Calculated properties

Formula, Symmetry, System, Functional, Result
AlAgY, P-6m2, -, HSE, calculated band gap 0.00 eV
Al2Rh3V, P4/mmm, -, r²SCAN, net spin moment 0.00 μ_B/atom
InMgCa, P63/mmc, -, r²SCAN, imaginary part of the interband dielectric function at 0.5 eV 27; imaginary part of the interband dielectric function at 0.75 eV 17; imaginary part of the interband dielectric function at 1 eV 22; imaginary part of the interband dielectric function at 1.25 eV 28; imaginary part of the interband dielectric function at 1.5 eV 22; imaginary part of the interband dielectric function at 2 eV 15
OsHBrCl6, P1, -, r²SCAN+rVV10, H–Cl nearest-neighbor distance 1.46 Å; Os–Cl nearest-neighbor distance 2.26 Å; Br–Cl nearest-neighbor distance 2.38 Å
Li2TaNb5O16, P1, -, vdW-DF2, calculated band gap 2.80 eV
Ac3Si2S8I, C2/c, "Zr on Ac's site, site 8f at 0.2 0.38 0.68", r²SCAN+rVV10 with HSE06 band edges, zero-phonon line for hole capture in charge state 0 2.06 eV; lattice relaxation energy for hole capture by the 0 charge state 0.40 eV; mean phonon energy of the q → q + 1 hole-capture transition with q = 0 33 meV; lower limit on the Huang–Rhys factor for hole capture by a center of charge 0 12.0; classical nonradiative hole-trapping barrier (defect charge 0 before capture) 1.72 eV; emission peak energy for radiative hole capture in charge state 0 1.66 eV
AlLa, Cmcm, -, rVV10, formation enthalpy -0.39 eV/atom
BiInRb2Br6, R3, -, r²SCAN, formation enthalpy -1.42 eV/atom
Al0.875Ga0.125As/ZnSe heterojunction (substrate: Ge(110)), -, -, HSE06 + spin-orbit coupling, valence band offset (first layer relative to the second layer) 0.582 eV; calculated band gap E_g of the first layer 1.959 eV; calculated band gap E_g of the second layer 2.319 eV
SrPdPtIn2, P4/nmm, -, r²SCAN, Bader partial charge averaged over Sr sites 1.45 e; Bader partial charge averaged over Pd sites -0.82 e; Bader partial charge averaged over Pt sites -1.45 e; Bader partial charge averaged over In sites 0.41 e
In2Cs3I7, C2/m, -, r²SCAN+rVV10, net spin moment 0.00 μ_B/atom
CuAg2SbSe4, I-4, -, GGA-PBEsol, formation enthalpy -0.09 eV/atom